Calculated properties

r²SCAN gives tetragonal Mo5W4Ta (P4/mmm) a volume of the conventional unit cell of 159.4 Å³, a number of formula units Z of 1 and a volume per atom of 15.94 Å³.
PET-OMAD-S (machine-learned potential) gives SrMgIn2 (Fm-3m) a volume of the conventional unit cell (Z = 4) of 420.1 Å³.
r²SCAN gives tetragonal GaInZn (P4/nmm) a volume of the conventional unit cell of 117.1 Å³, a number of formula units Z of 2 and a volume per atom of 19.52 Å³.
r²SCAN gives rhombohedral TeO3 (R-3c) a volume of the conventional unit cell (hexagonal axes, 24 atoms) of 275.0 Å³ and a volume per atom of 11.46 Å³.